Calculated properties

Formula	Space group	Theory	Result
ScHfIrCu	F4̄3m, cubic	r2SCAN meta-GGA	closest Hf–Ir contact distance 2.80 angstrom; closest Sc–Cu contact distance 2.80 angstrom
Ti₂W₃As₄	Cm, monoclinic	r2SCAN meta-GGA	closest Ti–As contact distance 2.48 angstrom; closest W–As contact distance 2.53 angstrom
ZrAs2	P4/nmm	r2SCAN meta-GGA	smallest arsenic–arsenic separation d_min 2.66 angstrom; closest Zr–As contact distance 2.81 angstrom
In₄SnBi	Pmmn, orthorhombic	r2SCAN meta-GGA	closest In–Sn contact distance 3.12 angstrom; smallest indium–indium separation d_min 3.13 angstrom; closest Sn–Bi contact distance 3.13 angstrom
TlAg₂ScF₆	R3̄, rhombohedral	r2SCAN meta-GGA	closest Sc–F contact distance 2.02 angstrom; closest Ag–F contact distance 2.33 angstrom; closest Tl–F contact distance 2.73 angstrom
SrCrAmO₄	I4mm, tetragonal	r2SCAN+U	closest Cr–O contact distance 1.92 angstrom; closest Am–O contact distance 2.29 angstrom; closest Sr–O contact distance 2.40 angstrom
Sc₅Ru₄Sn	P4/mmm, tetragonal	r2SCAN meta-GGA	closest Sc–Ru contact distance 2.69 angstrom; closest Sc–Sn contact distance 3.10 angstrom
La₂Ni₄AgSn₃	P4̄m2, tetragonal	r2SCAN meta-GGA	closest Ni–Sn contact distance 2.50 angstrom; closest Ni–Ag contact distance 2.58 angstrom; closest La–Ni contact distance 3.33 angstrom